DFT results

formula, symmetry, system, experiment, functional, remark, result
ScMgNi₅, #129, -, -, r2SCAN, -, energy of formation -0.15 eV per atom
two-layer pseudowollastonite (CaSiO3), C2/c, -, "static permittivity = 6.82 (α, ceramic, at microwave frequency)", r2SCAN0, -, static permittivity 8.5
Nd₂HfS₅, #62, -, -, r2SCAN, without LO-TO splitting, top optical phonon 347 cm⁻¹
2-MnP4, P-1, "Si on P's site, site 2i at 0.4 0.3 0.96, in the growth that favours it most", -, r2SCAN with HSE06 band edges, -, formation energy with Fermi level at valence band top (charge 0) 1.18 eV; formation energy with Fermi level at valence band top (charge -1) 1.21 eV
Mg₂Pd₂Au₇, #71, -, -, r2SCAN, -, plasma frequency 5.12 eV; rms Fermi velocity 8.48 ×10⁵ m/s; resistivity times mean free path 16.9 ×10⁻¹⁶ Ω m²; lowest plasma frequency 4.53 eV; highest plasma frequency 5.81 eV; resistivity times mean free path along best axis 13.1 ×10⁻¹⁶ Ω m²
Sr₂Ca₂I₃Br₅, #8, -, -, rVV10, -, volume 38.1 Å³ per atom
FeRuO4, I41md, at 300 K, -, r2SCAN+U, -, frequency below which heat is carried (50%) 86 cm-1; frequency below which heat is carried (90%) 203 cm-1
Fe₂Pt₅Ge, #55, "silicon substitutional on germanium, on 1 of 4 sublattice sites", -, PBEsol, -, density of states within about 0.4 eV of the Fermi level 1.032 states/eV per atom; net spin moment of the cell 0.000 μB; largest spin moment on one atom 3.097 μB
Zr₂Ta₃Ge₄, #14, "(010) surface plane, t_film = 10.4 Å", -, r2SCAN, -, density of states within about 0.2 eV of the Fermi level 0.462 states/eV per atom
Y₂W₂C₃, #12, -, -, r2SCAN, -, states at the Fermi level 0.21 per eV per atom
Li₂Eu₅O₈, #12, -, -, r2SCAN, -, volume 13.2 Å³ per atom
KN₃, #166, -, -, HSE06, -, computed band gap 5.39 eV
Nb₂CSb MAX phase, -, -, -, PBEsol, -, lowest optical phonon at the zone centre (negative if imaginary) 85.06 cm⁻¹
Ba4La2RuSbO12, C2/m, at 300 K, -, r2SCAN, -, median free path (heat carriers) 2.5 nm; median speed (heat carriers) 2.2 km/s; median lifetime (heat carriers) 1.7 ps
Cd4HgZnSe6, P3m1, -, -, HSE06, -, computed smallest direct gap 1.137 eV
Sr₂GaGe, #11, -, -, r2SCAN, -, mean Bader basin volume (Sr) 22.3 Å³; mean Bader basin volume (Ga) 35.8 Å³; mean Bader basin volume (Ge) 38.9 Å³
Ni₃Cu₂Ge, #65, -, -, r2SCAN, -, interband ε2 (0.5 eV) 65; interband ε2 (0.75 eV) 41; interband ε2 (1 eV) 33; interband ε2 (1.25 eV) 32; interband ε2 (1.5 eV) 28; interband ε2 (2 eV) 20
Cs2ZnCoO4, Fddd, -, -, r2SCAN+U, -, hole mass (along a) 4.0 m_e; hole mass (along c) 9.6 m_e; hole mass (along b) 26 m_e
Zr₇Ir₃, #186, -, -, r2SCAN, -, shear modulus 37 GPa; Young's modulus 100 GPa
MgCdSSe, #156, "antimony substitutional on sulfur (site 3 of 3), on 1 of 9 sublattice sites", -, r2SCAN+D3(BJ)-ATM, -, net spin moment of the cell 1 μB; largest spin moment on one atom 0.319 μB
Cu₃PTe₄, #121, -, -, r2SCAN, -, volume 25.6 Å³ per atom
Y₂ScAg₆, #12, -, -, r2SCAN, elastically unstable, elastic constant (C11) 141 GPa; elastic constant (C12) 38.0 GPa; elastic constant (C13) 72.9 GPa; elastic constant (C22) 125 GPa; elastic constant (C23) 51.4 GPa; elastic constant (C33) 137 GPa
Sc₃AgIn₂, #123, "(110) surface plane, t_film = 7.1 Å", -, PBEsol, -, surface energy 1.20 J/m²
ZnAl₄As₄Se, #160, at T = 600 K, -, r2SCAN, -, median free path (heat carriers) 50 nm; median speed (heat carriers) 2.7 km/s; median lifetime (heat carriers) 18 ps